Simulation summary

TiPdAgIn (F-43m) by DFT (r2SCAN) → 3d-projected electron count per Ti site in the occupied bands 2.8, normalized first moment of the occupied Ti 3d projected density of states about E<sub>F</sub> -1.66 eV, 4d-projected electron count per Pd site in the occupied bands 9.3, normalized first moment of the occupied Pd 4d projected density of states about E<sub>F</sub> -3.41 eV, 4d-projected electron count per Ag site in the occupied bands 9.7, normalized first moment of the occupied Ag 4d projected density of states about E<sub>F</sub> -5.59 eV
Au(111) [Fm-3m] on top of ZnS(110) [F-43m], fit 2 by r2SCAN+rVV10 → closest atomic contact across the interface 2.46 angstrom, interface dipole potential step ΔV 0.105 eV
Hf3Ni4Ge2Si2 (C2/m), Ga substituting for Si, 1 in 6 by DFT (r2SCAN) → lattice parameter along the a axis 7.483 angstrom, length of lattice vector b 12.74 angstrom, unit-cell edge length c 3.853 angstrom, average distance from the dopant site to its 6 nearest neighbors 2.411 angstrom, per-atom volume change ΔV/V<sub>0</sub> 0.627 %
hexagonal Cu<sub>3</sub>Au<sub>3</sub>Zn (P6<sub>3</sub>/m) by DFT (r2SCAN) → density of states at the Fermi level 0.26 per eV per atom
C2N2Te4 (P21/c) by HISS → calculated lowest direct bandgap 2.102 eV
orthorhombic Pr<sub>2</sub>HfS<sub>5</sub> (Pnma) by DFT (r2SCAN) → Pugh's ductility index (B/G) 1.94, longitudinal wave velocity 4.87 km/s, v<sub>t</sub> 2.69 km/s, Debye sound velocity v<sub>D</sub> 3.00 km/s, Θ<sub>D</sub> 320 K, minimum lattice contribution to the thermal conductivity 0.73 W/m·K
monoclinic C<sub>12</sub>H<sub>8</sub>F<sub>2</sub>N<sub>2</sub> (P2<sub>1</sub>/c) by r2SCAN+rVV10 → G-modulus 4.9 GPa, Young's modulus E 13.0 GPa, Poisson ratio (ν) 0.34, theoretical density 1.58 g/cm3, K 12.6 GPa, universal elastic anisotropy index 5.9
monoclinic Ta<sub>6</sub>C<sub>5</sub> (C2/m) by DFT (r2SCAN) → colour parameter L* 81, CIE 1976 a* coordinate 0.00, CIE 1976 b* coordinate 4, chroma C* 4